Calculated properties

With HSE06, we obtain for intermetallic LaIr₂Ga₂ (I4/mmm, No. 139) (remark: without LO-TO splitting) a top zone-centre optical mode of 254 1/cm.

With r2SCAN, we obtain for intermetallic YScRh₄Ga₂ (P4/mmm, No. 123) a ρ × λ (worst axis) of 51.9 ×10⁻¹⁶ Ω m².

With r2SCAN, we obtain for the (310) surface of Gd3HfO5N (Cmc21) a surface energy of 1.25 J m-2.

Calculations on Rb₃TeH (Pm3̄m, No. 221) with HSE06 yield a calculated min. direct gap of 3.449 eV.

With HSE06, we obtain for rutile HfO₂ (+2% biaxial strain in the (001) plane, other dimensions held) a calculated band gap of 5.47 eV. As measured, unstrained HfO2 (phase not stated) has a band gap of 5.68 eV.

Calculations on silver indium fluoride (AgInF₄) (P2₁/c, No. 14) with r2SCAN (remark: without LO-TO splitting) yield a top zone-centre optical mode of 533 1/cm.

With HSE06 with spin–orbit coupling, we obtain for ordered GeSe₀.₈₇₅S₀.₁₂₅ (P1̄, No. 2) a S (undoped, τ ∝ 1/DOS, 900 K) of -402 μV K⁻¹.

Calculations on intermetallic ScAu₂Zn₂ (I4/mmm, No. 139) with r2SCAN yield an electronic density of states at the Fermi level N(E_F) of 0.37 per eV per atom.